Simulation summary

Zr$_{2}$TiCo$_{3}$NiSn$_{3}$ (P3m1) by PBEsol => unit cell volume (Z = 1) 164.6 Å³
TiMnSn (Cmmm) by r2SCAN => volume of the unit cell 213.4 Å³, number of formula units Z 4
Na$_{3}$Ge$_{5}$TaO$_{14}$ (P321) by r2SCAN => cell volume (23 atoms) 296.9 Å³, volume per atom 12.91 Å³
bismuth manganite (R3) by r2SCAN+U => unit-cell volume (hexagonal axes, 30 atoms) 372.9 Å³
Zr$_{2}$TaGe$_{2}$ (P4/mbm) by PBEsol => cell volume (10 atoms) 179.2 Å³, volume per atom 17.92 Å³
CsBa$_{2}$SnS$_{4}$Cl (P2$_{1}$/c) by r2SCAN+D3 => unit cell volume (Z = 4) 1109 Å³
L12 Pt3Sn (Pm-3m) by r2SCAN => conventional cell volume 65.44 Å³, number of atoms in the cell 4, volume per atom 16.36 Å³
HfZr$_{2}$Ge$_{2}$ (P4/mbm) by r2SCAN => unit cell volume 192.6 Å³, number of atoms in the cell 10
CdZn$_{4}$STe$_{4}$ (Imm2) by MACE-MPA-0 (machine-learned potential) => volume of the unit cell 579.0 Å³, number of formula units Z 2, volume per atom 28.95 Å³
Cd$_{4}$ZnHgS$_{6}$ (Cm) by r2SCAN => conventional cell volume 587.1 Å³, number of atoms in the cell 24
Cs$_{2}$TeSe$_{3}$ (P2$_{1}$/c) by r2SCAN+rVV10 => cell volume V 1910 Å³, number of formula units Z 8
Ta$_{2}$ZrC$_{3}$ (Immm) by PBEsol => unit cell volume 137.4 Å³, number of formula units Z 2, volume per atom 11.45 Å³
In2AlGaSb3As (Amm2) by r2SCAN => conventional cell volume 485.1 Å³, number of formula units Z 2
yttrium tritelluride (Cmcm) by r2SCAN+D3 => conventional cell volume 477.9 Å³, number of atoms in the cell 16
TaNbSi$_{4}$ (P4/mmm) by rev-vdW-DF2 => conventional cell volume (6 atoms) 88.41 Å³, volume per atom 14.73 Å³
Bi2K3Li2Rb (Pm) by r2SCAN => unit cell volume 307.8 Å³, number of atoms in the cell 8, volume per atom 38.47 Å³